{"formula": "Ca4 Pt1 Sn3", "sg": "Pmm2", "case": "tin-119 Mössbauer spectra", "xc": "r²SCAN", "mean IS (vs. CaSnO3 or SnO2) [mm/s]": 1.93}
{"formula": "N3 Sc4 Sn3 Zr2", "sg": "C2/c", "case": "tin-119 Mössbauer spectra", "xc": "r²SCAN", "mean IS (vs. CaSnO3 or SnO2) [mm/s]": 2.10}
{"formula": "Ni2 Sn4 Y3", "sg": "C2/m", "case": "tin-119 Mössbauer spectra", "xc": "r²SCAN", "mean IS (vs. CaSnO3 or SnO2) [mm/s]": 1.84}
{"formula": "Au2 La1 Sn2", "sg": "P21/m", "case": "tin-119 Mössbauer spectra", "xc": "r²SCAN", "mean IS (vs. CaSnO3 or SnO2) [mm/s]": 1.92}
{"formula": "Co1 La1 Sn2", "sg": "Cmcm", "case": "tin-119 Mössbauer spectra", "xc": "r²SCAN", "mean IS (vs. CaSnO3 or SnO2) [mm/s]": 1.95}
{"formula": "In6 S19 Sn8", "sg": "P1", "case": "tin-119 Mössbauer spectra", "xc": "r²SCAN", "mean IS (vs. CaSnO3 or SnO2) [mm/s]": 3.07}
{"formula": "Sr3In2Sn3", "sg": "Cmcm", "case": "119Sn Mössbauer spectrum", "xc": "r²SCAN", "mean IS (vs. CaSnO3 or SnO2) [mm/s]": 2.13}